Within r²SCAN+U, VBO4 [P3121] is found to have a cell volume (18 atoms) of 213.1 Å³.

Rb3TlY2O6 [C2/m] was studied in r2SCAN, where its cell volume equals 408.5 Å³ and its number of formula units Z equals 2.

GaAlAs2 [P3m1] was studied in PET-OMat-S (machine-learned potential), where its cell volume equals 189.4 Å³ and its number of formula units Z equals 2.

Within HSE06, CuZnGeO4 [P21/c] is found to have a cell volume of 312.8 Å³ and a number of formula units Z of 4.

AcInSe2 [R-3m] was studied in r2SCAN, where its cell volume (hexagonal axes) equals 411.0 Å³ and its number of formula units Z equals 3.

antiperovskite Nd3SnN [Pm-3m] was studied in r2SCAN, where its cell volume (5 atoms) equals 125.2 Å³.

1T-titanium diselenide was studied in optB86b-vdW, where its cell volume (Z = 1) equals 64.44 Å³.

Y3Au4Ga7 [C2/m] was studied in r2SCAN, where its cell volume equals 533.4 Å³, its number of atoms in the cell equals 28 and its volume per atom equals 19.05 Å³.

SnZnS2 [C2] was studied in PBEsol, where its cell volume equals 176.8 Å³ and its number of formula units Z equals 2.

Within r2SCAN, LCO [Pmmn] is found to have a cell volume of 63.84 Å³ and a number of formula units Z of 2.

TlSiP [R3m] was studied in SCAN, where its cell volume (hexagonal axes) equals 436.6 Å³ and its number of formula units Z equals 6.

Within MACE-MPA-0 (machine-learned potential), V8N [Fm-3m] is found to have a cell volume of 457.5 Å³, a number of formula units Z of 4 and a volume per atom of 12.71 Å³.